With MACE-MPA-0 (machine-learned potential), we obtain for cubic BaZrO3 [Pm-3m] a unit-cell volume (5 atoms) of 77.11 Å³.
Calculations on Ca2Au7Al3 [P-6m2] with DFT (r2SCAN) yield a unit-cell volume of 239.2 Å³ and a number of formula units Z of 1.